Simulation summary

Mn5CrO12 [#12]
functional: r2SCAN+U+rVV10
hole mass within layers: 1.7 m_e
hole density of states mass: 5.7 m_e
effective density of valence states at 300 K: 3.4e+20 per cm³
distance to the next valence band of its spin: 0.29 eV
distance to the valence top of the other spin: 0.52 eV